When CaLaPdZn intermetallic [F-43m] is calculated with DFT-r2SCAN, the room-temperature resistivity is 31 μΩ-cm.
When CaAt2 [P-3m1] (+1% biaxial strain in the (0001) plane) is calculated with HSE06+BSE, the n at 589 nm including e–h interaction is 2.355.
When HfZrAg intermetallic [P4/nmm] is calculated with DFT-PBEsol, the C33 is 148.6 GPa, the C44 is 70.24 GPa, the ν_H is 0.330, the v_L (polycrystal) is 4.155 km/s, the polycrystalline transverse sound velocity is 2.093 km/s and the Debye characteristic temperature from elastic data is 256.6 K.
We ran DFT-r2SCAN on Sr3Sn4 intermetallic [Cmcm] and found that its bare intraband plasma frequency ħω_p is 2.23 eV, its minimum principal-axis bare plasma energy ħω_p,min is 1.57 eV, its lowest plasmon energy is 11.39 eV, its α_s (opaque sample) is 50 %, its visible light transmittance of a 10 nm film is 24 % and its spectral width of the indefinite-permittivity range is 0.00 eV.